{"compound": "BaCo2Ge2", "space_group": "I4/mmm", "method": "r2SCAN meta-GGA", "energy of formation [eV per atom]": -0.3}
{"compound": "ScY3CSb2", "space_group": "Immm, No. 71", "method": "r2SCAN meta-GGA", "site moments (Sc) [μB]": 0.19, "site moments (C) [μB]": -0.04}
{"compound": "AlZn5Re", "space_group": "Immm, No. 71", "method": "r2SCAN meta-GGA", "bulk modulus [GPa]": 131}
{"compound": "GaPdLi2", "space_group": "F-43m, No. 216", "method": "r2SCAN meta-GGA", "energy of formation [eV per atom]": -0.5}
{"compound": "K2CO3", "space_group": "P21/c", "method": "HSE06 hybrid DFT", "calculated least direct gap [eV]": 5.98}
{"compound": "MoCaTlCl6", "space_group": "P-31c, No. 163", "method": "r²SCAN+U+rVV10 shifted to the HSE06 gap", "refractive index at long wavelengths": 1.86, "electronic permittivity": 3.48, "refractive index at 589 nm": 1.92, "birefringence at long wavelengths": 0.001, "birefringence at 589 nm": 0.004, "Abbe number": 21}
{"compound": "Ru5MoV6", "space_group": "Cmmm, No. 65", "method": "r2SCAN meta-GGA", "net moment [μB per atom]": 0.2}
{"compound": "amorphous Si84Zn16 oxide", "method": "r2SCAN meta-GGA", "remark": "a learned potential made the glass", "static dielectric constant": 4.523}
{"compound": "CrNiO4", "space_group": "Cmcm, No. 63", "method": "r2SCAN meta-GGA", "bulk modulus [GPa]": 88}
{"compound": "YMo16O44", "space_group": "P1", "method": "r²SCAN+U shifted to the HSE06 gap", "refractive index at long wavelengths": 2.52, "electronic permittivity": 6.37, "refractive index at 589 nm": 2.81, "birefringence at long wavelengths": 0.168, "birefringence at 589 nm": 0.423, "onset of direct absorption at 1 per μm [eV]": 1.46}
{"compound": "Ir2RhFe5", "space_group": "I4/mmm, No. 139", "method": "r2SCAN meta-GGA", "net moment [μB per atom]": 2.3}
{"compound": "Sn3S2Se4", "space_group": "P3m1, No. 156", "system": "+1% strain along [0001], no Poisson relaxation", "method": "DD-RSH-CAM", "calculated smallest direct gap [eV]": 1.893}
{"compound": "N", "space_group": "P63/mmc", "system": "-2% biaxial strain in the (0001) plane", "method": "r²SCAN+D3(BJ)", "remark": "doubtful: two programs disagree under rev-vdW-DF2", "volume [Å³ per atom]": 19}
{"compound": "Ir4ScSr2Ge3", "space_group": "P-4m2, No. 115", "method": "r2SCAN meta-GGA", "mean Bader basin volume (Sr) [Å³]": 17.1, "mean Bader basin volume (Sc) [Å³]": 10.8, "mean Bader basin volume (Ir) [Å³]": 24.6, "mean Bader basin volume (Ge) [Å³]": 16.6}
{"compound": "Ag4Te3", "space_group": "Fd-3m, No. 227", "method": "r²SCAN+rVV10", "states at the Fermi level [per eV per atom]": 0.19}
{"compound": "NaRbS", "space_group": "P4/nmm, No. 129", "method": "HSE06 hybrid DFT", "electronic permittivity": 3.28, "refractive index": 1.81, "birefringence": 0.005, "reflectance below the gap": 0.083, "electronic polarisability [Å³ per formula unit]": 8.41}
{"compound": "W4MgO12", "space_group": "P1, No. 1", "method": "r²SCAN+U and HSE06", "largest longitudinal e [C/m²]": 3.46, "largest longitudinal d [pC/N]": 18.5, "largest shear d [pC/N]": 28.0, "size of hydrostatic d [pC/N]": 6.5, "largest longitudinal g [mV m/N]": 48.7, "largest thickness coupling k2 [%]": 14.9}
{"compound": "ScLiO2", "space_group": "I4_1/amd, No. 141", "system": "temperature: 300", "method": "Boltzmann equation in the hybrid HSE06", "mean lattice thermal conductivity at 300 K by the Boltzmann equation in HSE06 [W/(m K)]": 6.05, "lattice thermal conductivity in its worst direction at 300 K by the Boltzmann equation in HSE06 [W/(m K)]": 5.95, "ratio of the best direction's lattice thermal conductivity to the worst's at 300 K by the Boltzmann equation in HSE06": 1.03, "mean width of the phonons, as a share of their frequency, at 300 K by the Boltzmann equation in HSE06 [%]": 5.70, "share of the lattice thermal conductivity that is tunnelling between modes at 300 K by the Boltzmann equation in HSE06 [%]": 11.31}
{"compound": "NiPrSi2 (150) surface", "space_group": "Cmcm, No. 63", "system": "spin-paired calculation", "method": "r2SCAN meta-GGA", "work function [eV]": 3.9}
{"compound": "V2RuIr", "space_group": "Amm2", "method": "r2SCAN meta-GGA", "mean Bader basin volume (V) [Å³]": 9.2, "mean Bader basin volume (Ru) [Å³]": 16.7, "mean Bader basin volume (Ir) [Å³]": 19.3}
{"compound": "KNdS2O8", "space_group": "P-1, No. 2", "method": "r2SCAN meta-GGA", "vibrational free energy (50 K) [meV/atom]": 88, "vibrational free energy (100 K) [meV/atom]": 86, "vibrational free energy (200 K) [meV/atom]": 76, "vibrational free energy (298 K) [meV/atom]": 59, "vibrational free energy (600 K) [meV/atom]": -24, "vibrational free energy (1000 K) [meV/atom]": -186}
{"compound": "ZnAgMg2", "space_group": "P4/mmm, No. 123", "method": "r2SCAN meta-GGA", "unscreened plasma energy of free electrons [eV]": 8.11, "lowest plasmon [eV]": 10.28, "plasmonic quality −ε1/ε2 at 633 nm": 1.9, "sunlight absorbed by an opaque piece [%]": 16, "daylight through a 10 nm film [%]": 22, "width of hyperbolic range [eV]": 0.00}
{"compound": "Ni4PtFe2Mn", "space_group": "P4/mmm, No. 123", "method": "DFT-LDA", "volume [Å³ per atom]": 11}
{"compound": "zircon (ZrSiO4)", "system": "defect pair of P incorporated on the Si sublattice and Y incorporated on the Zr sublattice", "method": "HSE06 hybrid DFT", "metastable transition level above valence band (0/-1) [eV]": 6.19, "metastable transition level below conduction band (0/-1) [eV]": 0.26, "metastable transition level above valence band (-1/-2) [eV]": 5.51, "metastable transition level below conduction band (-1/-2) [eV]": 0.95}
{"compound": "β-Mo2SmRbO8", "system": "Mo-on-Sm antisite", "method": "DD-RSH-CAM", "remark": "4f levels left out", "transition level above valence band (0/-1) [eV]": 6.46, "transition level below conduction band (0/-1) [eV]": 0.64}
{"compound": "BiCuO2 (010) surface", "space_group": "C2/m, No. 12", "system": "3.6 Å thick layer", "method": "AM05", "calculated band gap [eV]": 1.5}
{"compound": "In2Hf4CP", "space_group": "P-3m1, No. 164", "method": "r2SCAN meta-GGA", "shear modulus [GPa]": 80.2, "Young's modulus [GPa]": 198, "Poisson ratio": 0.24, "density [g/cm³]": 10.8, "hydrostatic bulk modulus [GPa]": 126, "universal anisotropy index": 0.06}
{"compound": "SnAuMgLi", "space_group": "F-43m, No. 216", "method": "HSE06 with spin–orbit coupling", "undoped Seebeck coefficient (300 K) [μV/K]": 0, "undoped Seebeck coefficient (600 K) [μV/K]": -1, "undoped Seebeck coefficient (900 K) [μV/K]": -1}
{"compound": "Na2KP", "space_group": "R3m, No. 160", "method": "PET-MAD-S 1.6 (machine-learned potential)", "lowest optical phonon at the zone centre (negative if imaginary) [cm⁻¹]": 72.49}
{"compound": "UNiKSe3", "space_group": "Cmcm, No. 63", "method": "r²SCAN+rVV10", "net moment [μB per atom]": 0.2}
{"compound": "NiCoFeV", "space_group": "Pmmm, No. 47", "system": "fixed VFeCoAg cell", "method": "PBEsol+DMFT", "largest lasting moment of a d shell in the paramagnet [μB]": 1.214, "largest instantaneous moment of a d shell [μB]": 2.134, "mass enhancement of the quasiparticles": 2.276}
{"compound": "Al2AsP", "space_group": "I-42d, No. 122", "system": "evaluated at temperature T = 300 K", "method": "r2SCAN meta-GGA", "frequency below which heat is carried in 100 nm grains (50%) [cm-1]": 103, "frequency below which heat is carried in 100 nm grains (90%) [cm-1]": 199}